Calculated properties

Calculations on Yb7Ni4InGe12 (P4/m) with DFT-r2SCAN yield a unscreened plasma energy of free electrons of 2.40 eV, a least unscreened plasma energy over polarisations of 1.70 eV, a sunlight absorbed by an opaque piece of 45 %, a daylight through a 10 nm film of 22 % and a mean interband ε2 from 800 to 2500 nm of 31.

Calculations on ZnGaAl (I4mm) with DFT-r2SCAN yield a unscreened plasma energy of free electrons of 11.68 eV, a least unscreened plasma energy over polarisations of 11.18 eV, a lowest plasmon of 14.33 eV, a plasmonic quality −ε1/ε2 at 633 nm of 1.4, a sunlight absorbed by an opaque piece of 11 % and a daylight through a 10 nm film of 7 %.

Calculations on Y2Ni4InSi3 (P-4m2) with DFT-r2SCAN yield a unscreened plasma energy of free electrons of 4.64 eV, a least unscreened plasma energy over polarisations of 3.82 eV, a lowest plasmon of 16.19 eV, a plasmonic quality −ε1/ε2 at 633 nm of 0.04, a sunlight absorbed by an opaque piece of 41 % and a daylight through a 10 nm film of 36 %.

With DFT-r2SCAN, we obtain for SrMg8Ag4 (I4/mmm) a unscreened plasma energy of free electrons of 5.20 eV, a lowest plasmon of 9.43 eV, a plasmonic quality −ε1/ε2 at 633 nm of 1.9, a sunlight absorbed by an opaque piece of 18 %, a daylight through a 10 nm film of 38 % and a width of hyperbolic range of 0.00 eV.

With DFT-r2SCAN, we obtain for Ni5InAs (P4/mmm) a unscreened plasma energy of free electrons of 2.82 eV, a least unscreened plasma energy over polarisations of 2.66 eV, a lowest plasmon of 14.90 eV, a plasmonic quality −ε1/ε2 at 633 nm of 0.46, a sunlight absorbed by an opaque piece of 36 % and a daylight through a 10 nm film of 27 %.

With DFT-r2SCAN, we obtain for MoMnRhGe (F-43m) a unscreened plasma energy of free electrons of 2.58 eV, a lowest plasmon of 19.53 eV, a sunlight absorbed by an opaque piece of 47 %, a daylight through a 10 nm film of 15 % and a mean interband ε2 from 800 to 2500 nm of 19.

With DFT-r2SCAN, we obtain for B2 DyAl a unscreened plasma energy of free electrons of 3.89 eV, a lowest plasmon of 13.85 eV, an interband onset of 0.47 eV, a plasmonic quality −ε1/ε2 at 633 nm of 0.03, a sunlight absorbed by an opaque piece of 41 % and a daylight through a 10 nm film of 15 %.

With DFT-r2SCAN, we obtain for Sc4NiRh2Au (R-3m) a unscreened plasma energy of free electrons of 6.06 eV, a lowest plasmon of 12.33 eV, a plasmonic quality −ε1/ε2 at 633 nm of 0.44, a sunlight absorbed by an opaque piece of 39 %, a daylight through a 10 nm film of 52 % and a width of hyperbolic range of 0.00 eV.

Calculations on Pd3PtAg4 (Immm) with DFT-r2SCAN yield a unscreened plasma energy of free electrons of 6.44 eV, a least unscreened plasma energy over polarisations of 5.70 eV, a plasmonic quality −ε1/ε2 at 633 nm of 0.60, a sunlight absorbed by an opaque piece of 32 %, a daylight through a 10 nm film of 32 % and a width of hyperbolic range of 0.00 eV.

With DFT-r2SCAN, we obtain for TiPdSi (P21/m) a unscreened plasma energy of free electrons of 1.66 eV, a least unscreened plasma energy over polarisations of 1.14 eV, a lowest plasmon of 18.32 eV, a sunlight absorbed by an opaque piece of 45 %, a daylight through a 10 nm film of 20 % and a width of hyperbolic range of 0.00 eV.

Calculations on CuGa3 (Immm) with DFT-r2SCAN yield a unscreened plasma energy of free electrons of 7.44 eV, a least unscreened plasma energy over polarisations of 6.74 eV, a lowest plasmon of 14.27 eV, a plasmonic quality −ε1/ε2 at 633 nm of 0.50, a sunlight absorbed by an opaque piece of 20 % and a daylight through a 10 nm film of 10 %.

Calculations on Ca2Ni3GaAs4 (P-4m2) with DFT-r2SCAN yield a unscreened plasma energy of free electrons of 3.16 eV, a least unscreened plasma energy over polarisations of 2.01 eV, a lowest plasmon of 16.51 eV, a sunlight absorbed by an opaque piece of 47 %, a daylight through a 10 nm film of 40 % and a width of hyperbolic range of 0.00 eV.

Calculations on SnVS2 (R-3m) with DFT-r2SCAN yield a unscreened plasma energy of free electrons of 3.73 eV, a lowest plasmon of 19.26 eV, a sunlight absorbed by an opaque piece of 46 % and a mean interband ε2 from 800 to 2500 nm of 25.

Calculations on Fe2NiRh (Cmmm) with DFT-r2SCAN yield a unscreened plasma energy of free electrons of 5.95 eV, a least unscreened plasma energy over polarisations of 5.79 eV, a sunlight absorbed by an opaque piece of 37 %, a daylight through a 10 nm film of 16 %, a width of hyperbolic range of 0.00 eV and a mean interband ε2 from 800 to 2500 nm of 26.

Calculations on CaNi4As3 (P4/mmm) with DFT-r2SCAN yield a unscreened plasma energy of free electrons of 4.49 eV, a least unscreened plasma energy over polarisations of 3.77 eV, a lowest plasmon of 18.18 eV, a plasmonic quality −ε1/ε2 at 633 nm of 0.17, a sunlight absorbed by an opaque piece of 44 % and a daylight through a 10 nm film of 36 %.

Calculations on MgCuAg (P4/nmm) with DFT-r2SCAN yield a unscreened plasma energy of free electrons of 7.92 eV, a least unscreened plasma energy over polarisations of 7.77 eV, a lowest plasmon of 9.55 eV, a plasmonic quality −ε1/ε2 at 633 nm of 3.4, a sunlight absorbed by an opaque piece of 17 % and a daylight through a 10 nm film of 46 %.

With DFT-r2SCAN, we obtain for CaIrGa6 (P4/mmm) a unscreened plasma energy of free electrons of 5.48 eV, a least unscreened plasma energy over polarisations of 4.83 eV, a lowest plasmon of 14.40 eV, a plasmonic quality −ε1/ε2 at 633 nm of 0.22, a sunlight absorbed by an opaque piece of 36 % and a daylight through a 10 nm film of 26 %.

With DFT-r2SCAN, we obtain for Pt5Au (P4/mmm) a unscreened plasma energy of free electrons of 6.56 eV, a least unscreened plasma energy over polarisations of 5.89 eV, a plasmonic quality −ε1/ε2 at 633 nm of 0.95, a sunlight absorbed by an opaque piece of 22 %, a daylight through a 10 nm film of 20 % and a width of hyperbolic range of 0.00 eV.

Calculations on MgIrPd2B (P4/mmm) with DFT-r2SCAN yield a unscreened plasma energy of free electrons of 1.58 eV, a least unscreened plasma energy over polarisations of 1.45 eV, a lowest plasmon of 15.49 eV, a plasmonic quality −ε1/ε2 at 633 nm of 0.03, a sunlight absorbed by an opaque piece of 40 % and a daylight through a 10 nm film of 18 %.

With DFT-r2SCAN, we obtain for NaIr4P12 (Im-3) a unscreened plasma energy of free electrons of 1.71 eV, a sunlight absorbed by an opaque piece of 66 %, a daylight through a 10 nm film of 54 % and a mean interband ε2 from 800 to 2500 nm of 4.4.

Calculations on SrCu4Al2 (I4/mcm) with DFT-r2SCAN yield a unscreened plasma energy of free electrons of 5.14 eV, a least unscreened plasma energy over polarisations of 4.63 eV, a lowest plasmon of 2.03 eV, a width of clear window above plasmon of 0.00 eV, a plasmonic quality −ε1/ε2 at 633 nm of 0.61 and a sunlight absorbed by an opaque piece of 34 %.

Calculations on Ag3Au5 (Cmmm) with DFT-r2SCAN yield a unscreened plasma energy of free electrons of 8.04 eV, a least unscreened plasma energy over polarisations of 7.96 eV, a plasmonic quality −ε1/ε2 at 633 nm of 6.4, a sunlight absorbed by an opaque piece of 17 %, a daylight through a 10 nm film of 64 % and a width of hyperbolic range of 0.00 eV.

Calculations on Nb8Pd (I4/mmm) with DFT-r2SCAN yield a unscreened plasma energy of free electrons of 5.09 eV, a least unscreened plasma energy over polarisations of 4.71 eV, a lowest plasmon of 11.05 eV, a plasmonic quality −ε1/ε2 at 633 nm of 0.39, a sunlight absorbed by an opaque piece of 30 % and a daylight through a 10 nm film of 18 %.

With DFT-r2SCAN, we obtain for Au2InGa2 (P21/m) a unscreened plasma energy of free electrons of 5.84 eV, a least unscreened plasma energy over polarisations of 4.93 eV, a lowest plasmon of 12.49 eV, a plasmonic quality −ε1/ε2 at 633 nm of 0.72, a sunlight absorbed by an opaque piece of 24 % and a daylight through a 10 nm film of 16 %.

Calculations on Zr3CSe3 (P21/m) with DFT-r2SCAN yield a unscreened plasma energy of free electrons of 2.17 eV, a least unscreened plasma energy over polarisations of 0.61 eV, a lowest plasmon of 19.42 eV, a sunlight absorbed by an opaque piece of 58 %, a daylight through a 10 nm film of 44 % and a width of hyperbolic range of 0.67 eV.

Calculations on RhIn5 (I4/mcm) with DFT-r2SCAN yield a unscreened plasma energy of free electrons of 4.05 eV, a least unscreened plasma energy over polarisations of 3.53 eV, a lowest plasmon of 12.39 eV, a plasmonic quality −ε1/ε2 at 633 nm of 0.09, a sunlight absorbed by an opaque piece of 36 % and a daylight through a 10 nm film of 14 %.

Calculations on Mg2HfPd3 (Cmmm) with DFT-r2SCAN yield a unscreened plasma energy of free electrons of 5.27 eV, a least unscreened plasma energy over polarisations of 5.10 eV, a lowest plasmon of 12.29 eV, a plasmonic quality −ε1/ε2 at 633 nm of 0.75, a sunlight absorbed by an opaque piece of 36 % and a daylight through a 10 nm film of 44 %.

With DFT-r2SCAN, we obtain for Y2RuIr (Fm-3m) a unscreened plasma energy of free electrons of 6.46 eV, a lowest plasmon of 11.02 eV, a plasmonic quality −ε1/ε2 at 633 nm of 0.66, a sunlight absorbed by an opaque piece of 39 %, a daylight through a 10 nm film of 45 % and a mean interband ε2 from 800 to 2500 nm of 21.

Calculations on V12RhSi3 (Pmmm) with DFT-r2SCAN yield a unscreened plasma energy of free electrons of 2.35 eV, a least unscreened plasma energy over polarisations of 2.28 eV, a lowest plasmon of 19.50 eV, a plasmonic quality −ε1/ε2 at 633 nm of 0.18, a sunlight absorbed by an opaque piece of 34 % and a daylight through a 10 nm film of 15 %.

With DFT-r2SCAN, we obtain for MnPd6Sn (P4/mmm) a unscreened plasma energy of free electrons of 4.57 eV, a plasmonic quality −ε1/ε2 at 633 nm of 0.11, a sunlight absorbed by an opaque piece of 37 %, a daylight through a 10 nm film of 18 %, a width of hyperbolic range of 0.00 eV and a mean interband ε2 from 800 to 2500 nm of 37.

With DFT-r2SCAN, we obtain for Pd8As2Te (C2/m) a unscreened plasma energy of free electrons of 3.46 eV, a least unscreened plasma energy over polarisations of 2.73 eV, a plasmonic quality −ε1/ε2 at 633 nm of 0.30, a sunlight absorbed by an opaque piece of 40 %, a daylight through a 10 nm film of 32 % and a width of hyperbolic range of 0.00 eV.

Calculations on Sr3Mn2RhO9 (P-3m1) with r2SCAN+U yield a unscreened plasma energy of free electrons of 3.17 eV, a least unscreened plasma energy over polarisations of 2.78 eV, a sunlight absorbed by an opaque piece of 68 %, a daylight through a 10 nm film of 63 % and a mean interband ε2 from 800 to 2500 nm of 3.9.